DFT results

| Formula | Symmetry | Case | Method | Remark | Result |
|---|---|---|---|---|---|
| Sr3Cr2MoO9 | P-3m1 | - | r2SCAN+U | - | B<sub>0</sub> 170 GPa |
| SnClBr | Pnma | neutral vacancy on the Br sublattice (V<sub>Br</sub>), supercell of 24 atoms | r2SCAN+rVV10 | - | calculated maximum bandgap in the neighbourhood of the Fermi energy 1.525 eV; calculated E<sub>gap</sub> (HOMO-LUMO) 0.728 eV |
| Ra2PuN3 | Cmcm, no. 63 | - | r2SCAN | - | E above hull 0.0 meV per atom; cohesive energy 4.31 eV per atom; density 9.12 g/cm^3; SOC-corrected formation energy -0.944 eV per atom |
| La3Sn | I4/mmm | - | r2SCAN | - | tin 5p occupation number per atom 2.8; occupied Sn 5p band centre relative to E<sub>F</sub> -1.94 eV |
| Ca<sub>2</sub>Ir<sub>2</sub>InAl<sub>3</sub> | Cm | - | r2SCAN | - | single-crystal elastic constant C44 68.5 GPa; single-crystal elastic constant C55 35.0 GPa; single-crystal elastic constant C66 33.3 GPa; single-crystal elastic constant C15 -4.9 GPa; single-crystal elastic constant C25 4.9 GPa; single-crystal elastic constant C35 5.4 GPa |
| Fd-3m Ge(110) on Pm-3m TlBr(110) | - | - | r2SCAN+rVV10 | - | work of separation 0.57 J/m2; shortest film–substrate distance 2.59 angstrom |
| MnSbO<sub>4</sub> | Cm | - | r2SCAN+U | - | J<sub>s</sub> 0.63 T; DOS spin polarization at E<sub>F</sub> 100 % |
| ZrTa<sub>5</sub>Ru<sub>6</sub> | P2/m | - | r2SCAN | - | ε″ (interband, 0.5 eV) 46; ε″ (interband, 0.75 eV) 30; ε″ (interband, 1 eV) 38; ε″ (interband, 1.25 eV) 35; ε″ (interband, 1.5 eV) 29; ε″ (interband, 2 eV) 24 |
| Cs<sub>4</sub>CdGe<sub>2</sub>O<sub>7</sub> | P-1 | - | r2SCAN | - | hole effective mass at 8° from [011] 3.5 mₑ; m<sub>h</sub>* (8° from a*) 20 mₑ |
| interface of Al<sub>0.625</sub>Ga<sub>0.375</sub>N with Al<sub>0.5</sub>Ga<sub>0.5</sub>N on a (0001) AlN substrate | - | - | HSE06 with spin–orbit coupling | this method failed a lab check: barrier for holes | valence band offset ΔE<sub>v</sub> (positive if lower in Al<sub>0.5</sub>Ga<sub>0.5</sub>N) -0.122 eV |
| NbPdAl | Cmcm | - | r2SCAN | - | width of the photon-energy range with hyperbolic dispersion 0.00 eV; ⟨ε<sub>2</sub>^inter⟩ (800–2500 nm) 37 |
| HfFe<sub>4</sub>Ga | F-43m | - | r2SCAN | - | Fermi-level DOS including spin-orbit effects 0.83 per eV per atom |
| RuIrO4 | Cmmm | neutral O vacancy, site 4i at 0 0.31 0, O-rich | r2SCAN | - | unrelaxed defect formation energy 4.14 eV; total moment difference (final − initial) 0.1 μB |
| C12H24Br8Fe3N24 | P-3 | - | r2SCAN+rVV10 shifted to the HSE06 gap | - | long-wavelength refractive index 1.75; clamped-ion dielectric permittivity ε(∞) 3.05; optical constant n at 589 nm 1.79; double refraction at long wavelengths 0.061; Δn at 589 nm 0.064; direct absorption edge (α = 1 μm⁻¹) 2.66 eV |
| LaHfSbO<sub>6</sub> | P312 | +0.5% equibiaxial strain in (11-20) | PBEsol | - | E<sub>onset</sub> (α = 10 μm⁻¹) 4.236 eV; reflectance at 589 nm 13.18 %; optical constant n at 589 nm 2.140; optical constant k at λ = 589 nm 0.000; optical constant n at 193 nm 2.674; optical constant k at λ = 193 nm 0.720 |
| Rh<sub>2</sub>Co<sub>3</sub>Ni | C2/m | - | PBEsol | - | calculated band-gap energy 0.0 eV |
| RbAgSnCl<sub>6</sub> | P-31c | - | r2SCAN+rVV10 | - | E above hull 50 meV per atom; cohesive energy 3.06 eV per atom; density 3.15 g/cm^3; SOC-corrected formation energy -1.355 eV per atom |
| Ag<sub>4</sub>Cd<sub>2</sub>SiGeS<sub>8</sub> | Pm | +2% (001) biaxial strain, out-of-plane dimension fixed | PBEsol | - | direction-averaged hole mass m<sub>h</sub> (harmonic mean) 0.550 mₑ; strain energy 7.241 meV per atom; direction-averaged in-plane stress σ<sub>ip</sub> (positive for tension) 2.648 GPa |
| MgCd<sub>3</sub>Zn<sub>2</sub>Se<sub>6</sub> | P3m1 | - | r2SCAN | - | lowest zone-center optical phonon frequency (negative if imaginary) 23.35 cm^-1 |
| NaBa<sub>4</sub>Ga<sub>2</sub>B<sub>8</sub>O<sub>18</sub>Br<sub>3</sub> | P4<sub>2</sub>nm | - | DD-r2SCANH with spin-orbit coupling | - | DD-r²SCANH E<sub>g</sub>(min. direct) − E<sub>g</sub>(fundamental) 0.00 eV |
| Ge-I | - | Al–Ga defect pair (Al<sub>Ge</sub>–Ga<sub>Ge</sub>) | HSE06 | - | total magnetisation (charge state -2) 0 μB |
| NbCu<sub>2</sub>Zn | P4/mmm | - | r2SCAN | - | ε″ (interband, 3 eV) 14; ε″ (interband, 5 eV) 7.6 |
| Hf<sub>3</sub>Zr<sub>2</sub>TaN<sub>6</sub> | P3m1 | - | PBEsol | - | electronic density of states near the Fermi level (within about 0.4 eV) 0.278 states/eV per atom; shear modulus (VRH average) 172.9 GPa; aggregate Young's modulus Y (VRH) 431.6 GPa; stiffness matrix element C11 547.5 GPa; stiffness matrix element C12 153.0 GPa; stiffness matrix element C13 151.3 GPa |
| HfSnS<sub>3</sub>Te | P3m1 | - | optB86b-vdW | doubtful: it includes the strain energy of another functional's geometry | E<sub>form</sub> -1.0 eV per atom |
| K<sub>3</sub>NaHf<sub>2</sub>O<sub>6</sub> | C2/m | - | r2SCAN | - | volume 14 Å³/atom |
| MoCoSi | Pnma | - | r2SCAN | - | E<sub>form</sub> -0.4 eV per atom |
| CoNi2Cu | R3m | - | HSE06 | - | calculated band-gap energy 0.0 eV |
| Cr<sub>2</sub>Co<sub>3</sub>Ni<sub>3</sub> | Pmmm | - | r2SCAN | - | on-site magnetic moment m_Cr 2.68 μB |
| CaO2 | I4/mmm | (001) surface, ending in O over Ca, from the bulk band edges | r2SCAN | - | surface electron affinity 2.0 eV |
| FePS<sub>3</sub> | C2/m | - | r2SCAN+rVV10 | - | vertical distance between the top and bottom atoms of a layer 3.18 angstrom; monolayer strain on release from the crystal 0.0 %; bulk interlayer spacing 6.39 angstrom; d<sub>min</sub> (interlayer, atom to atom) 3.77 angstrom |
| Fd-3m SrPd2(100) on Fm-3m NaBr(100) | - | - | r2SCAN+rVV10 | - | shortest film–substrate distance 2.80 angstrom; interface dipole Δ 1.07 eV |
| LaMnC | P4/nmm | - | r2SCAN+rVV10 | - | volume 17 Å³/atom |